[r2SCAN] tetragonal Ca₂Pt₄Zn₃Ge in #115: electrons per atom (filled shells, Pt 5d) = 9.3, band centre from the Fermi level (filled shells, Pt 5d) = -3.35 eV, electrons per atom (filled shells, Zn 3d) = 10, band centre from the Fermi level (filled shells, Zn 3d) = -7.30 eV, electrons per atom (filled shells, Ge 4s) = 1.6, band centre from the Fermi level (filled shells, Ge 4s) = -9.04 eV
[r2SCAN+rVV10] rhombohedral Ge₃Bi₂Te₆ in #160, +0.75% uniaxial strain along [11-20]: density of states within about 0.4 eV of the Fermi level = 0.239 states/eV per atom, energy relative to the unstrained cell = 0.235 meV/atom, uniaxial stress, positive in tension = 0.354 GPa
[HSE06] tetragonal BaCdAsH in #129: elastic constant C13 = 25.19 GPa, elastic constant C33 = 41.22 GPa, elastic constant C44 = 28.22 GPa, Poisson's ratio (Hill average) = 0.233, longitudinal speed of sound in a polycrystal = 3.515 km/s, transverse speed of sound in a polycrystal = 2.075 km/s
[PBEsol] shcherbinaite (vanadium pentoxide), vanadium-site Pb, 1 in 8: net spin moment of the cell = 1 μB, largest spin moment on one atom = 0.707 μB
[HSE06 with spin–orbit coupling] Al₀.₁₈₇₅Ga₀.₈₁₂₅P/Al₀.₅Ga₀.₅P heterostructure, (001) orientation, at the in-plane lattice constant of Al₀.₁₈₇₅Ga₀.₈₁₂₅P: electron barrier from the first layer into the second = -0.204 eV, hole barrier from the first layer into the second = 0.182 eV, calculated first layer's gap = 2.24 eV, calculated second layer's gap = 2.22 eV
[r2SCAN] beta-calcium tetraborate: band gap's slope at 300 K (by vibrations at a fixed lattice) = -0.72 meV/K, band gap's zero point shift (by vibrations at a fixed lattice) = -860 meV, band gap's shift at 300 K (by vibrations at a fixed lattice) = -983 meV
[r2SCAN] ZnInON in Pmc21, at 300 K: median free path (heat carriers) = 120 nm, median speed (heat carriers) = 2.5 km/s, median lifetime (heat carriers) = 35 ps
[r2SCAN] Ba3Gd2O7 in I4/mmm: reflectance (450 nm) = 4 %, reflectance (550 nm) = 21 %, reflectance (633 nm) = 33 %, reflectance (650 nm) = 34 %